Calculated properties

1. HfTiSn2C4 [P3m1], -3% biaxial strain in the (11-20) plane: DFT-PBEsol energy relative to the unstrained cell 21.29 meV/atom, mean in-plane stress, positive in tension -7.185 GPa
2. GeSi2 [P3m1], +1.2% uniaxial strain along [0001]: Tersoff (force field) energy relative to the unstrained cell 1.529 meV/atom, uniaxial stress, positive in tension 1.955 GPa